r²SCAN gives NbMnFeAl(110) surface in F4̄3m an E_vac − EF of 4.48 eV.